Compound, Symmetry, Case, Theory, Remark, Total magnetic moment per atom [μB per atom]
VNiRuRh, "Pmmm, orthorhombic", -, r²SCAN, -, 0.00
Zr7W(P2O7)8, "P-1, triclinic", -, PBE0, the magnetic order is undecided, 0.03
Ga2Ge7, "P31m, trigonal", -, r²SCAN, -, 0.00
NaLa2Lu3, "P-6m2, hexagonal", -, r²SCAN, the magnetic order is undecided, 0.11
GdTiO3, "Pnma, orthorhombic", "(100) surface plane, film thickness 11.2 Å", r²SCAN, -, 1.60
Y3Sc2Sb3, "P6_3/mcm, hexagonal", -, r²SCAN+rVV10, -, 0.19
NaCeCuCl6, "C2/c, monoclinic", -, r²SCAN+rVV10, -, 0.00
VFeCoGa, "F-43m, cubic", +0.8% [001] uniaxial strain, PBEsol, -, 0.24
Sc5As2S, "Pnma, orthorhombic", -, r²SCAN, -, 0.00
Co2RuIr2, C2/m, -, r²SCAN, -, 0.00
SrCuF4, "I4/mcm, tetragonal", -, PBEsol+SOC, -, 0.17
ZrIn3, "I4/mmm, tetragonal", -, r²SCAN, -, 0.00
IrIn2BiO8, "Cmmm, orthorhombic", under biaxial strain of -0.8% in the (001) plane, BEEF-vdW, -, 0.15
Li3Mo4O5N3, "Cmc2_1, orthorhombic", -, r²SCANh, -, 0.00
krypton(II) fluoride, "I4/mmm, tetragonal", -, PBE0, -, 0.00
Ni2MoSe5, C2/m, -, r²SCAN+rVV10, -, 0.00